La2InGe in Amm2, (010) surface, 6.9 Å film
functional: MACE-MPA-0 (machine-learned potential)
remark: doubtful: the cell's symmetry or starting geometry may have kept it from a lower structure
surface energy γ: 0.91 J m⁻²

Bi2MoO6 in Aea2, (011) surface
functional: r²SCAN
surface energy γ: 0.61 J m⁻²

HgCd2 in I4/mmm, (211)-oriented surface
functional: r²SCAN+rVV10
surface energy γ: 0.71 J m⁻²

NaLiLu2(NO3)8 in P1, (100)-oriented surface
functional: r²SCAN
remark: may be polar
surface energy γ: 0.14 J m⁻²

YbCoGe2 in Cmcm, (131)-oriented surface, without spin polarization
functional: r²SCAN
surface energy γ: 1.13 J m⁻²

Bi in P63/mmc, (0001)-oriented surface, thickness t = 10.4 Å
functional: GAM
surface energy γ: 0.31 J m⁻²
experimental value: Bi (phase not stated): mean surface energy 0.501 J/m² (509 to 518 K)

ScMnSi in P4/nmm, (100) surface, 7.5 Å film
functional: PBEsol
surface energy γ: 2.13 J m⁻²

SrMg11Ag in C2/m, (001) surface, ending in half a plane of SrMg2 over 2 Mg
functional: r²SCAN
surface energy γ: 0.85 J m⁻²

Sc2CO in I41/amd, (101) surface
functional: r²SCAN
surface energy γ: 1.65 J m⁻²

Fe5B3 in I4/mcm, (001)-oriented surface
functional: r²SCAN
surface energy γ: 2.56 J m⁻²

Zr2N in I41/amd, (101)-oriented surface
functional: r²SCAN
surface energy γ: 2.30 J m⁻²

SiTe2 in I-42d, (100)-oriented surface
functional: r²SCAN
surface energy γ: 0.43 J m⁻²